Ni-Ir-Zn compound NiIrZn [I4mm]
functional: r2SCAN meta-GGA
nickel 3d occupation number per atom: 8.8
normalized first moment of the occupied Ni 3d projected density of states about EF: -2.17 eV
iridium 5d occupation number per atom: 8.1
normalized first moment of the occupied Ir 5d projected density of states about EF: -3.32 eV
zinc 3d occupation number per atom: 10
normalized first moment of the occupied Zn 3d projected density of states about EF: -7.51 eV

Ti-Sn compound Ti2Sn [P63/mmc]
functional: r²SCAN-L
electronic density of states near the Fermi level (within about 0.2 eV): 0.564 states/eV per atom

potassium hexachloroniobate(IV) (K2NbCl6) [P4/mnc]
functional: r²SCAN+rVV10
on-site magnetic moment m_Nb: 0.63 μ_B

Ti-Ag-Zn compound TiAgZn6 [P4/mmm], point defect Al_Zn (next to 2 Ag, 2 Ti and 8 Zn), 1 out of 24
functional: r2SCAN meta-GGA
electronic density of states near the Fermi level (within about 0.4 eV): 0.347 states/eV per atom

(112) TiGeO4 surface [I-4m2], top layer 2 O, then TiGe
functional: r2SCAN meta-GGA
theoretical surface bandgap Eg: 2.70 eV

MgNi4H4 [I4/m], spin-orbit: if heavy
functional: isotropic Eliashberg theory in r²SCAN
Tc from the isotropic Eliashberg equations using r2SCAN with any SOC correction applied: 0.0 K

Ruddlesden–Popper Sr3Ti2O7, p-type conduction
functional: HSE06 with spin–orbit coupling
thermopower S with 1e+18 carriers/cm³ at 600 K: 777 uV/K
thermopower S with 1e+19 carriers/cm³ at 600 K: 579 uV/K
thermopower S with 1e+20 carriers/cm³ at 600 K: 384 uV/K
thermopower S with 1e+21 carriers/cm³ at 600 K: 212 uV/K

Li2TlCrF8 (lithium thallium chromium fluoride) [Cmmm]
functional: r²SCAN with spin–orbit coupling
spin-only saturation magnetization μ₀M_s: 0.25 T

KNbS2 (potassium niobium sulfide) [P63/mmc], (10-10)-oriented surface, top layer half a layer of KNb, then S, from the bulk band edges
functional: r2SCAN meta-GGA
VBM depth below vacuum: 2.58 eV

(001) GeSi4 surface [I41/amd], film thickness: 13.7 Å, termination: H
functional: LAK
VBM depth below vacuum: 5.07 eV

Ca3MgSc3Se8 [R-3m]
functional: r2SCAN meta-GGA
average Bader volume of Ca: 13.6 Å3
average Bader volume of Mg: 6.0 Å3
average Bader volume of Sc: 11.2 Å3
average Bader volume of Se: 34.9 Å3

Ti5Si2P2 [Cmce]
functional: r2SCAN meta-GGA
electric field gradient Vzz at Si: 1.88 ×10²¹ V/m²
EFG asymmetry (Si): 0.29
electric field gradient Vzz at P: 1.79 ×10²¹ V/m²
EFG asymmetry (P): 0.74